When rhombohedral Ag2CdSnBr6 [R3] is calculated with r²SCAN+rVV10, the mean Bader charge (Ag) is 0.53 e, the mean Bader charge (Cd) is 1.09 e, the mean Bader charge (Sn) is 1.21 e and the mean Bader charge (Br) is -0.56 e.

When the point defect Cu_Nb in monoclinic CuNb3O8 [P2_1/c] (at (0.25, 0.75, 0.42) on a 4e lattice site) is calculated with r²SCAN with HSE06 band edges (remark: further charges may be stable), the transition level above valence band (-3/-4) is 1.05 eV and the transition level below conduction band (-3/-4) is 0.72 eV.

When rhombohedral YInSe3 [R3m] is calculated with r²SCAN+rVV10, the nearest neighbours (In–Se) is 2.54 Å and the nearest neighbours (Y–Se) is 2.78 Å.

We ran r²SCAN+rVV10 with HSE06 band edges on N on S's site in Cd4SeS3 [R3m] (site 3a at 0 0 0.06, in the growth that favours it most) (remark: further charges may be stable) and found that its formation energy with Fermi level at valence band top (charge +3) is 3.74 eV, its formation energy with Fermi level at valence band top (charge +2) is 3.51 eV, its formation energy with Fermi level at valence band top (charge +1) is 3.78 eV, its formation energy with Fermi level at valence band top (charge 0) is 3.43 eV and its formation energy with Fermi level at valence band top (charge -1) is 3.73 eV.

We ran r2SCAN meta-GGA on cubic Ag3(SeO4)F [P-43m] (remark: signs depend on the cell's orientation) and found that its Pockels coefficient (r41) is 0.57 pm/V.

We ran DFT (PBEsol) on hexagonal ScPt4Sn5 [P-6m2] and found that its shear modulus is 34 GPa and its Young's modulus is 94 GPa.

When monoclinic Tl2UCl6 [P2_1/c] is calculated with r²SCAN+U, the effective density of valence states at 300 K is 4.8e+20 per cm³, the distance to the next valence band of its spin is 0.00 eV and the distance to the valence top of the other spin is 1.13 eV.

We ran r2SCAN meta-GGA on tetragonal Zn2InSiAs4 [I-42m] (remark: metallic, and in good metals electrons carry most of the heat) and found that its bulk over shear modulus is 2.90, its longitudinal sound speed is 4.39 km/s, its transverse sound speed is 2.13 km/s, its mean sound speed is 2.40 km/s, its Debye temperature is 250 K and its minimum lattice thermal conductivity is 0.59 W/(m K).

We ran r2SCAN meta-GGA on cubic ZnIr2Se4 [Fd-3m] and found that its vibrational free energy (50 K) is 32 meV/atom, its vibrational free energy (100 K) is 29 meV/atom, its vibrational free energy (200 K) is 11 meV/atom, its vibrational free energy (298 K) is -17 meV/atom, its vibrational free energy (600 K) is -146 meV/atom and its vibrational free energy (1000 K) is -377 meV/atom.

We ran HSE06 hybrid DFT on tetragonal zirconium monosulfide (ZrS) [P4/nmm] (biaxially strained by +2% in the (001) plane) and found that its theoretical band gap is 0.00 eV. When unstrained ZrS (NaCl type, Fm-3m) is measured, the band gap is 0 eV (a metal, no gap).

We ran r²SCAN+rVV10 on BaCaLa2Te4 [P2/m] and found that its states at Fermi level with spin-orbit coupling is 0.51 per eV per atom.

We ran DFT (PBEsol) on Ti2NbZn3 [P4/mmm] and found that its lowest optical phonon at the zone centre (negative if imaginary) is 104.1 cm⁻¹, its resistivity from phonons at 300 K (in the basal plane) is 18.24 μΩ cm, its resistivity from phonons at 300 K (along c) is 44.08 μΩ cm, its electron-phonon coupling constant λ is 0.429 and its electrons' mean free path at 300 K is 5.142 nm.